{"compound": "monoclinic Rb₃LaBr₆", "space_group": "C2/m, no. 12", "method": "HSE06+BSE", "remark": "doubtful", "binding energy of the lowest direct exciton [eV]": 1.939, "energy of the lowest bright exciton [eV]": 4.333, "refractive index at 589 nm with excitons": 1.830}
{"compound": "orthorhombic RbKAlF₅", "space_group": "Pmmm, no. 47", "method": "HSE06+BSE", "binding energy of the lowest direct exciton [eV]": 1.815, "refractive index at 589 nm with excitons": 1.436}
{"compound": "triclinic C₄H₁₀S", "space_group": "P1, no. 1", "method": "HSE06+BSE", "binding energy of the lowest direct exciton [eV]": 2.121, "energy of the lowest bright exciton [eV]": 4.327, "refractive index at 589 nm with excitons": 1.748}
{"compound": "rhombohedral Mg₄ZnO₅", "space_group": "R3̄m, no. 166", "system": "-1.6% biaxial strain in the (0001) plane", "method": "HSE06+BSE", "binding energy of the lowest direct exciton [eV]": 0.683, "refractive index at 589 nm with excitons": 1.848}